First-principles data

Compound	Space group	Case	Theory	Harmonic vibrational heat capacity at T = 298 K using a machine-learning force field (MLFF) [J/(mol K)]
NbN₂	C2/m	-	PET-MAD, harmonic, at constant volume, on a structure that the potential relaxed and DFT didn't	52.8
K₁₁Bi₅O₁₂	Cm	element: Bi	a learned potential, harmonic, at constant volume, without any electrons' part, on a structure that the potential relaxed and DFT didn't	622
ordered Sr₀.₅Ca₀.₅PbO₃	R3	-	a learned potential, harmonic, at constant volume, without any electrons' part, on a structure that the potential relaxed and DFT didn't	102.0
Cu₂RuO₅	P2/m	-	PET-OMat, harmonic, at constant volume, on a structure that the potential relaxed and DFT didn't	156.8